| compound | space group | functional | result |
|---|---|---|---|
| In2B2N3Sb | Imm2, no. 44 | r²SCAN | cell volume V 297.9 Å³; number of atoms in the cell 16; volume per atom 18.62 Å³ |
| AuSrBaP | F-43m, no. 216 | GGA-PBEsol | cell volume V 437.5 Å³; number of formula units Z 4 |
| TiAl2 | P6/mmm | r²SCAN | cell volume V 47.70 Å³; number of formula units Z 1 |
| Rb2PdTe2 | Immm | r²SCAN | cell volume V 356.2 Å³; number of formula units Z 2 |
| AuBa2As | Fm-3m, no. 225 | r2SCAN+rVV10 | cell volume V (16 atoms) 496.5 Å³; volume per atom 31.03 Å³ |
| Ti3Sr3O8 | Pmma, no. 51 | r²SCAN | cell volume V 357.8 Å³; number of formula units Z 2 |
| InBaLiAs2 | Cccm, no. 66 | HSE | cell volume V 513.4 Å³; number of atoms in the cell 20 |
| hcp Os | - | GGA-PBEsol | cell volume V (2 atoms) 27.91 Å³ |
| MnNi | Pmmn | r²SCAN | cell volume V 41.37 Å³; number of formula units Z 2 |
| ordered InP0.25As0.5Sb0.25 | Amm2, no. 38 | PBEsol+D3(BJ) | cell volume V (16 atoms) 458.5 Å³ |
| InNi3Ag2 | R-3m, no. 166 | r²SCAN | cell volume V (hexagonal axes) 262.7 Å³; number of atoms in the cell 18 |
| antifluorite Li2Se | Fm-3m | PET-OMAD-S+D3(BJ) (machine-learned potential) | cell volume V 196.8 Å³; number of atoms in the cell 12 |
| K2PdS2 | Immm | r²SCAN | cell volume V 241.8 Å³; number of formula units Z 2; volume per atom 24.18 Å³ |
| ThLi2Br2I4 | C2/m, no. 12 | r²SCAN | cell volume V 757.2 Å³; number of atoms in the cell 18 |
| URb2Br6 | Fm-3m, no. 225 | r²SCAN | cell volume V (36 atoms) 1343 Å³ |
| SnCd3S3Te | R3m, no. 160 | HSE | cell volume V (hexagonal axes) 685.8 Å³; number of formula units Z 3 |
| IrSr6Ba8 | R-3, no. 148 | r²SCAN | cell volume V (hexagonal axes, 45 atoms) 2663 Å³ |
| A15 AuV3 | - | r²SCAN | cell volume V 116.5 Å³; number of atoms in the cell 8; volume per atom 14.56 Å³ |
| Be4Pt2Ni3 | I4/mmm, no. 139 | r²SCAN | cell volume V (Z = 2) 182.2 Å³ |
| Ca4YSbTe4 | I4/m | r2SCAN+rVV10 | cell volume V 630.8 Å³; number of formula units Z 2 |
| Zn2Ti3Si | P4/mmm, no. 123 | r²SCAN | cell volume V (6 atoms) 88.94 Å³ |
| CoCd4 | I4/m, no. 87 | PET-OMat-S (machine-learned potential) | cell volume V 195.5 Å³; number of atoms in the cell 10 |
| Ba2BO3Br | P321, no. 150 | HSE | cell volume V 177.7 Å³; number of atoms in the cell 7 |
| In2ZnTe4 | P-42m, no. 111 | r²SCAN | cell volume V 240.3 Å³; number of formula units Z 1; volume per atom 34.33 Å³ |
| Cd3HgS3Te | P1 | GGA-PBEsol | cell volume V 217.0 Å³; number of formula units Z 1 |
| PbBe2LiGe | P4/nmm, no. 129 | PET-OMAD-S (machine-learned potential) | cell volume V (Z = 2) 165.8 Å³ |
| Bi2AuAgO4 | C2/m, no. 12 | SevenNet-0 (machine-learned potential) | cell volume V 299.2 Å³; number of atoms in the cell 16 |
| MnSrBaO4 | I4mm, no. 107 | MACE-MPA-0 (machine-learned potential) | cell volume V (14 atoms) 204.7 Å³ |
| spinel In2MgO4 | - | r²SCAN | cell volume V 715.7 Å³; number of atoms in the cell 56 |
| LiHf3As4 | P2/c | r²SCAN | cell volume V 315.4 Å³; number of formula units Z 2 |
| double perovskite FeNaCs2Cl6 | Fm-3m, no. 225 | r2SCANh | cell volume V (Z = 4) 1111 Å³ |
| BaS2O7 | C2, no. 5 | HSE | cell volume V (20 atoms) 291.6 Å³; volume per atom 14.58 Å³ |